Compound & Symmetry & Method & Cell volume (24 atoms) [Å³] & Volume per atom [Å³] \\
\hline
Tl2YNpO8 & Cmmm & r2SCAN meta-GGA & 358.8 & 14.95 \\